Simulation summary

ZnAlAsS in No. 160 (bands: hse06, direction: fastest, kelvin: 300, field: 100, length: 50) was studied in ensemble Monte Carlo (on r²SCAN's valleys corrected by HSE06), where its peak electron drift velocity equals 1.59 10⁷ cm/s, its applied field needed to bring electrons to 90% of their highest drift velocity equals 33 kV/cm, its electron peak-velocity field equals 47 kV/cm, its drop in electron drift velocity from its peak to its value at twice the peak field equals 25 %, its electron drift velocity vd at E = 100 kV/cm equals 1.17 10⁷ cm/s and its ensemble-averaged electron energy at a field strength of 100 kV/cm equals 0.452 eV.